## Cu2GeS3(010)/AlSb(110)
r²SCAN+rVV10 with HSE06 band edges results
valence offset (film less substrate): 0.09 eV
conduction offset (film less substrate): -0.24 eV

## CuInTe2(110)/ZnSnSb2(110)
HSE06 results
remark: not checked against measurements
valence offset (film less substrate): -0.36 eV
conduction offset (film less substrate): 0.11 eV

## ZnSnSb2(110)/AlSb(110)
r²SCAN+rVV10 with HSE06 band edges results
remark: not checked against measurements
valence offset (film less substrate): 0.54 eV
conduction offset (film less substrate): -0.65 eV

## Ba2ZrS4(001)/CdTe(110)
r²SCAN+rVV10 with HSE06 band edges results
valence offset (film less substrate): -0.74 eV
conduction offset (film less substrate): -0.67 eV

## Cs2O(0001)/BaWO4(112)
r²SCAN+rVV10 with HSE06 band edges results
valence offset (film less substrate): 5.21 eV
conduction offset (film less substrate): 1.26 eV

## Bi2S3(100)/tetragonal BaTiO3(110)
r²SCAN+rVV10 with HSE06 band edges results
valence offset (film less substrate): 0.990 eV

## SrWO4(001)/Cu3VS4(100)
r²SCAN+rVV10 with HSE06 band edges results
valence offset (film less substrate): -2.17 eV
conduction offset (film less substrate): 1.77 eV

## Fm-3m Rb2O(111) on P-4m2 AlGaAs2(001) [zincblende (100)]
r²SCAN+rVV10 with HSE06 band edges results
valence offset (film less substrate): 0.31 eV
conduction offset (film less substrate): 1.30 eV

## NaYS2(0001)/K2PtS2(011), lattice match 2
r²SCAN+rVV10 with HSE06 band edges results
valence offset (film less substrate): -1.15 eV
conduction offset (film less substrate): -0.377 eV

## NaBr(100)/ZnIn2Se4(001), lattice match 2
r²SCAN+rVV10 with HSE06 band edges results
valence offset (film less substrate): -1.95 eV
conduction offset (film less substrate): 1.57 eV

## GaAs(110)/Bi2O2Te(103)
r²SCAN+rVV10 with HSE06 band edges results
valence offset (film less substrate): -0.0320 eV
conduction offset (film less substrate): 1.07 eV

## Mg2Si(110)/CuAlS2(110), lattice match 2
r²SCAN+rVV10 with HSE06 band edges results
valence offset (film less substrate): 0.945 eV
conduction offset (film less substrate): -1.65 eV

## hexagonal GaN(11-20)/rhombohedral Ga2O3(01-12)
r²SCAN+rVV10 with HSE06 band edges results
valence offset (film less substrate): 1.57 eV
conduction offset (film less substrate): 0.135 eV
lab value: the interface of GaN with Ga2O3: valence band offset 1.4 eV (GaN's edge is the higher, polycrystalline Ga2O3, by oxidation, XPS Kraut method), conduction band offset 0.3 eV (Ga2O3's edge is the higher, electron-beam evaporated Ga2O3, XPS)

## K3Bi(0001)/ZrS2(0001)
r²SCAN+rVV10 with HSE06 band edges results
valence offset (film less substrate): 1.31 eV

## Ag2SeO4(001)/Cu2O(111)
r²SCAN+rVV10 with HSE06 band edges results
valence offset (film less substrate): -1.11 eV
conduction offset (film less substrate): -1.03 eV

## CdSnAs2(100)/ZnTe(100), lattice match 2
r²SCAN+rVV10 results
remark: not checked against measurements
valence offset (film less substrate): 0.36 eV
conduction offset (film less substrate): -1.22 eV